Computed values

formula, symmetry, functional, remark, result
rutile SnO2, P42/mnm, AM05, -, unit-cell volume (Z = 2) 73.47 Å³
Al2In2BP5, Cm, GFN1-xTB (tight binding), -, unit-cell volume (Z = 2) 421.4 Å³; volume per atom 21.07 Å³
CsTlBa2I6, R3, PBE, -, unit-cell volume (hexagonal axes) 1712 Å³; number of atoms in the cell 30
TiSTe, P-6m2, rVV10, -, unit-cell volume (Z = 2) 140.7 Å³
In4GaBAs6, Cm, r2SCAN, -, unit-cell volume 594.6 Å³; number of formula units Z 2
La3Ru2In3, C2/m, r2SCAN, -, unit-cell volume (16 atoms) 412.8 Å³; volume per atom 25.80 Å³
zircon-type holmium orthovanadate, -, "PBEsol, at 300 K with vibrations, on the crystal relaxed again in that", -, unit-cell volume 313.2 Å³; number of atoms in the cell 24; volume per atom 13.05 Å³
rock-salt ScAs, Fm-3m, MACE-MPA-0 (machine-learned potential), -, unit-cell volume (Z = 4) 165.6 Å³; volume per atom 20.70 Å³
TiRu2, Fd-3m, SevenNet-0 (machine-learned potential), -, unit-cell volume (Z = 8) 366.9 Å³
Laves phase KBi2, -, PBEsol, "doubtful: the k-mesh, or the interpolation on it, may be too coarse", unit-cell volume 831.9 Å³; number of formula units Z 8
orthorhombic chromium monoboride, -, r²SCAN0, -, unit-cell volume 78.48 Å³; number of atoms in the cell 8; volume per atom 9.810 Å³
Be10ZnCdO12, P1, PBE, -, unit-cell volume (24 atoms) 194.7 Å³; volume per atom 8.113 Å³
Rb2AuI, R-3m, r2SCAN, -, "unit-cell volume (hexagonal axes, 12 atoms) 557.8 Å³"
AgGaSnSe4, I-4, r2SCAN, -, unit-cell volume 385.4 Å³; number of formula units Z 2
trichromium silicide, Fm-3m, revTPSS, doubtful, unit-cell volume (Z = 4) 183.5 Å³
Ag2NiPdF6, R-3, r2SCAN, -, unit-cell volume (hexagonal axes) 389.1 Å³; number of atoms in the cell 30
Al2Sn, I4/mmm, rev-vdW-DF2, doubtful: it relaxed to a cell whose proportions differ from the given one's by over 8%, unit-cell volume (6 atoms) 129.1 Å³
Ti3In, Pmmn, r2SCAN, -, unit-cell volume (Z = 2) 145.8 Å³; volume per atom 18.22 Å³
AgGaTe2, I-42d, revPBE, -, unit-cell volume (16 atoms) 522.1 Å³; volume per atom 32.63 Å³
CdSi, Cmcm, PET-OMat-S (machine-learned potential), -, unit-cell volume (Z = 4) 182.9 Å³
MgC, P-3m1, r²SCAN+rVV10, -, unit-cell volume (80 atoms) 1243 Å³; volume per atom 15.54 Å³
Ba4S3O, Pm-3m, PET-OMAD-S (machine-learned potential), -, unit-cell volume (8 atoms) 237.7 Å³
Mg2IrPt, Fm-3m, r2SCAN, -, unit-cell volume (Z = 4) 239.2 Å³; volume per atom 14.95 Å³
gallium antimonide, -, PBEsol, -, unit-cell volume 228.3 Å³; number of formula units Z 4; volume per atom 28.54 Å³
KSc(SO4)2, C2, PBE0, -, unit-cell volume (24 atoms) 398.9 Å³
thulium(III) sulfide, R-3c, r2SCAN, -, "unit-cell volume (hexagonal axes, 30 atoms) 724.2 Å³"
MgPdAuZn, F-43m, PET-OMat-S (machine-learned potential), -, unit-cell volume (Z = 4) 256.7 Å³; volume per atom 16.05 Å³
LiVO2F2, P21/m, r2SCAN, -, unit-cell volume (12 atoms) 131.0 Å³
NaSnTe2, I4/mcm, SevenNet-l3i5 (machine-learned potential), -, unit-cell volume (Z = 4) 498.6 Å³; volume per atom 31.16 Å³
BeZn2STe2, P63mc, MACE-MPA-0 (machine-learned potential), -, unit-cell volume 289.2 Å³; number of atoms in the cell 12
SnMo2O7, Pnna, r²SCAN+rVV10, -, unit-cell volume 463.2 Å³; number of formula units Z 4
Cu2CdSnS3Se, Cc, r2SCAN, -, unit-cell volume 709.1 Å³; number of formula units Z 4